- C7H6FNS (#2): r2SCAN+rVV10 hull distance 233 meV per atom, E_coh per atom 4.96 eV/atom, crystallographic density Dx 1.59 g/cc
- Y2(CO3)3 (I213), Co on Y's site: HSE06 (remark: further charges may be stable) E(2+/+) - E_VBM 0.52 eV, E_CBM - E(2+/+) 7.21 eV, E(+/0) - E_VBM 1.32 eV, E_CBM - E(+/0) 6.41 eV, E(0/−) - E_VBM 1.92 eV, E_CBM - E(0/−) 5.81 eV
- Ce4UN5 (I4/mmm): r²SCAN net magnetization 0.06 μB/atom
- Sc5Ge3 (#193), +2.4% strain along [1-100], no Poisson relaxation: PET-OMAD-S (machine-learned potential) total energy per atom referenced to zero strain 6.301 meV per atom, axial stress under uniaxial loading (tensile positive) 4.203 GPa
- Ca6MoO8 (#139), O 1s level: r2SCAN+U electron binding energy with the valence band edge Ev taken as zero 529.17 eV
- Cs2PbFeCl6 (#71): r2SCAN+U+rVV10 electron effective mass mn* (density of states) 2.9 m_0, effective density of states in the conduction band at 300 K 1.2e+20 cm^-3, ΔE to next CB (same spin) 0.17 eV, hole eff. mass 22 m_0, hole density-of-states effective mass 9.4 m_0, NV (300 K) 7.3e+20 cm^-3
- SrAsH (#11), biaxially strained by +0.8% in the (010) plane: r²SCAN lowest zone-center optical phonon frequency (negative if imaginary) 63.08 cm-1
- ordered ZrCuGe0.5Si0.5P (#115): r²SCAN imaginary dielectric function ε2 (interband only) at 3 eV 16, imaginary dielectric function ε2 (interband only) at 5 eV 13
- tetragonal magnesium fluoride (110)/trigonal silica(10-10) interface, fit 2: r2SCAN+rVV10 with HSE06 band edges band offset VBM(film) − VBM(substrate) -1.99 eV, band offset CBM(film) − CBM(substrate) -0.227 eV
- ordered Sc0.5Al0.5N (#26), N interstitial (N_{i}): r2SCAN with HSE06 band edges zero-phonon line for electron capture in charge state 0 2.44 eV, relaxation energy for electron capture in charge state 0 0.81 eV, mean energy of the phonons coupled to electron capture by a center of charge 0 76 meV, Huang–Rhys factor (lower bound) for electron capture in the 0 charge state 10.6, classical barrier for nonradiative electron capture in the 0 charge state 0.82 eV, peak emission energy Eem for electron capture at charge 0 (if radiative) 1.63 eV
- ordered NiTe1.5Se0.5 (#12): r2SCAN+rVV10 real permittivity ε′ at 633 nm -11, imaginary part of the dielectric function at 633 nm 23
- CsLaTe2 (#194): r²SCAN lowest zone-center optical phonon frequency (negative if imaginary) 25.43 cm-1, average lattice thermal conductivity at 300 K 1.639 W/m·K, lattice contribution to the thermal conductivity normal to the c axis at 300 K 1.927 W/m·K, lattice thermal conductivity in the c direction at 300 K 1.063 W/m·K, mean phonon thermal conductivity κph at 300 K, excluding phonon-isotope scattering 1.645 W/m·K
- RuSe2 (Pnnm): HSE06 calculated direct gap Eg^dir 1.98 eV, calculated band gap with SOC 1.37 eV; vs measured: RuSe2 (Pa-3): band gap 0.9 eV
- Zr33.33O66.67 glass, Al at an interstitial site (Al_{i}): HSE06 (remark: this method missed its lab check; a learned potential made the glass) std. dev. over sites, vertical level vs. VBM, +1 → +2 0.68 eV
- PdSBr2 (#2): r2SCAN+rVV10 shifted to the HSE06 gap n∞ 2.63, electronic dielectric constant 6.93, n at 589 nm 3.03, long-wavelength birefringence 0.576, birefringence at a wavelength of 589 nm 0.738, E_onset (direct absorption, α = 1/μm) 2.39 eV
- Fe2Co (#12): r2SCAN + spin-orbit coupling orbital moment μL of Co for b-axis magnetisation 0.066 Bohr magnetons